- SeS2 (C2): r²SCAN+D3(BJ) unit-cell volume (Z = 4) 307.9 Å³
- HfNb2Mo (Fm-3m, No. 225): r2SCAN volume of the conventional unit cell 288.5 Å³, number of formula units Z 4, volume per atom 18.03 Å³
- ZrV2C2 (R-3m, No. 166): LDA volume of the unit cell (hexagonal axes, Z = 3) 170.5 Å³
- LuZr2Si2 (P4/mbm, No. 127): r2SCAN cell volume V (Z = 2) 194.4 Å³
- TiNb4Si2Sb (C2/m): r2SCAN volume of the unit cell (32 atoms) 543.7 Å³
- ZrTi2Cr2N5 (R3m, No. 160): PBE volume of the unit cell (hexagonal axes, Z = 3) 293.1 Å³
- CaAl2Sb2O7 (R-3c): HSE06 cell volume (hexagonal axes, 72 atoms) 1089 Å³
- fluorite-type NiSi2: r²SCAN+rVV10 unit-cell volume (Z = 4) 155.2 Å³
- HgAl2 (Fm-3m, No. 225): vdW-DF cell volume V 265.0 Å³, number of atoms in the cell 12
- Mn2Fe5Ni (Imm2): MACE-MPA-0 (machine-learned potential) conventional cell volume (Z = 2) 174.4 Å³
- Hf2PtNiSi4 (Pm): PBEsol conventional cell volume 117.2 Å³, number of atoms in the cell 8, volume per atom 14.65 Å³
- Ge3SiO8 (Pmmm, No. 47): PBE unit cell volume 111.8 Å³, number of formula units Z 1
- AgCoO2 (R-3m, No. 166): PBEsol unit cell volume (hexagonal axes, 12 atoms) 128.4 Å³, volume per atom 10.70 Å³
- Zr2PtAu (P4/mmm, No. 123): PET-MAD-S 1.6 (machine-learned potential) (remark: doubtful: it relaxed to a cell whose proportions differ from the given one's by over 8%) cell volume V 76.88 Å³, number of atoms in the cell 4
- Ba3In2Sn3 (Cmcm): r²SCAN+rVV10 unit cell volume (32 atoms) 1097 Å³
- WRh3Al2 (P4/mmm, No. 123): HSE06 volume of the unit cell 80.87 Å³, number of formula units Z 1
- Au4Ag3CdIn (P1): PBEsol conventional cell volume (Z = 1) 157.5 Å³
- Cs4Cu3Ag (Pmm2): BEEF-vdW unit cell volume 358.3 Å³, number of formula units Z 1
- Ba2AuBi (Fm-3m): HSE06 volume of the conventional unit cell 585.6 Å³, number of formula units Z 4
- FeNiSbAs (Pmn21, No. 31): r2SCAN cell volume V 127.4 Å³, number of formula units Z 2
- Sc2CuGa3 (P3m1): MACE-MPA-0 (machine-learned potential) volume of the unit cell 104.7 Å³, number of formula units Z 1
- ZnGeSi2O7 (C2, No. 5): rigid-ion Morse (force field) cell volume (Z = 2) 229.1 Å³
- Ca2Pd4Sn3Bi (P-4m2, No. 115): r2SCAN unit cell volume 230.7 Å³, number of formula units Z 1, volume per atom 23.07 Å³
- TiO2 (P42/nmc, No. 137): PET-OMat-S+D3(BJ) (machine-learned potential) cell volume V (Z = 2) 59.13 Å³